Simulation summary

At the SevenNet-0 (machine-learned potential) level, ZnPb3S2Te2 (space group P3m1) shows a unit cell volume of 291.9 Å³ and a number of atoms in the cell of 8. At the DFT (r2SCAN) level, Ru5La2Si4 (space group Fmmm) shows a unit cell volume (Z = 4) of 773.5 Å³. According to DFT (r2SCAN), Pd5Se8 (space group F-43m) has a unit cell volume of 1154 Å³, a number of atoms in the cell of 52 and a volume per atom of 22.20 Å³. At the DFT (r2SCAN) level, GdMnO3 (space group Pnma) shows a unit cell volume of 231.6 Å³ and a number of atoms in the cell of 20. At the hybrid DFT (HSE06) level, Cd4ZnS4Se (space group P1) shows a unit cell volume of 249.5 Å³ and a number of formula units Z of 1. At the r²SCAN+rVV10 level, ZnHg2BaTe4 (space group I-42m) shows a unit cell volume (16 atoms) of 518.1 Å³. According to r²SCAN+rVV10, MoS3 (space group Pnma) has a unit cell volume (16 atoms) of 391.6 Å³ and a volume per atom of 24.47 Å³. According to PET-MAD-S 1.6 (machine-learned potential), MgAgCl3 (space group P-31m) has a unit cell volume of 237.1 Å³ and a number of atoms in the cell of 10. According to DFT (r2SCAN), Al2AuFe (space group P4/mmm) has a unit cell volume (4 atoms) of 55.60 Å³ and a volume per atom of 13.90 Å³. According to DFT (r2SCAN), Y2Al (space group Pnma) has a unit cell volume of 320.9 Å³ and a number of atoms in the cell of 12. At the r²SCAN+D4 level, SiBrCl (space group P2_1/m) shows a unit cell volume of 181.5 Å³ and a number of atoms in the cell of 6. According to CHGNet 0.3.0 (machine-learned potential), PdLi2O2 (space group Immm) has a unit cell volume (Z = 2) of 107.8 Å³. At the MACE-MPA-0 (machine-learned potential) level, AlTaTi2 (space group P4/mmm) shows a unit cell volume of 67.91 Å³, a number of formula units Z of 1 and a volume per atom of 16.98 Å³. According to hybrid DFT (HSE06), Ca4CN4 (space group P-1) has a unit cell volume of 143.7 Å³ and a number of atoms in the cell of 9. According to DFT-PBE, BeNaAs (space group F-43m) has a unit cell volume of 200.9 Å³ and a number of formula units Z of 4. At the GFN1-xTB (tight binding) level, SC16 GaAs (space group Pa-3) shows a unit cell volume of 353.3 Å³ and a number of formula units Z of 8. According to DFT (r2SCAN), Sn3Zr2Y4N3 (space group C2/c) has a unit cell volume of 937.9 Å³, a number of atoms in the cell of 48 and a volume per atom of 19.54 Å³. According to DFT-PBEsol, AlGaMn4C2 (space group P-6m2) has a unit cell volume (8 atoms) of 85.77 Å³. According to rev-vdW-DF2, BP (space group P6_3/mmc) has a unit cell volume of 69.02 Å³, a number of atoms in the cell of 4 and a volume per atom of 17.25 Å³. At the DFT (r2SCAN) level, In2Ga2AlN5 (space group I-4m2) shows a unit cell volume of 254.3 Å³ and a number of formula units Z of 2. At the HISS level, AgSb (space group P2_1/m) shows a unit cell volume (Z = 2) of 89.41 Å³. According to DFT (r2SCAN), Mo10Na6O33 (space group P-1) has a unit cell volume (Z = 1) of 675.2 Å³. According to DFT (r2SCAN), Co2Zn3Y (space group Cmmm) has a unit cell volume (12 atoms) of 184.1 Å³ and a volume per atom of 15.34 Å³. At the DFT (r2SCAN) level, ScHfW6N2 (space group P4mm) shows a unit cell volume of 142.7 Å³ and a number of atoms in the cell of 10.